DFT results

Crystal	Space group	Functional	Calculated band gap [eV]
orthorhombic Al-Sn compound Al₅Sn	Cmmm	HSE06	0.0
tetragonal Al₂Te₄Se	I4/m	PBEsol	1.0
trigonal sodium calcium cerium fluoride (NaCaCeF₆)	P3	HSE06	4.8
cubic cobalt gallium sulfide (Co₄GaS₈)	F4̄3m	HSE06	0.0